We ran r²SCAN on CaGdNi2P2 (P63/mmc) and found that its magnitude of the Gd quadrupole coupling constant is 167 MHz, its highest nuclear quadrupole resonance frequency of gadolinium is 83.4 MHz, its principal EFG component Vzz at the Ni site is 4.77 ×10²¹ V/m², its electric field gradient asymmetry η at the nickel nucleus is 0.00, its magnitude of the Ni quadrupole coupling constant is 18.7 MHz and its highest nuclear quadrupole resonance frequency of nickel is 9.34 MHz.
We ran r²SCAN on Ca2ScInO (P4/mmm) and found that its magnitude of the Sc quadrupole coupling constant is 12.3 MHz, its highest nuclear quadrupole resonance frequency of scandium is 2.64 MHz, its principal EFG component Vzz at the In site is -4.96 ×10²¹ V/m², its electric field gradient asymmetry η at the indium nucleus is 0.00, its magnitude of the In quadrupole coupling constant is 92.7 MHz and its highest nuclear quadrupole resonance frequency of indium is 15.4 MHz.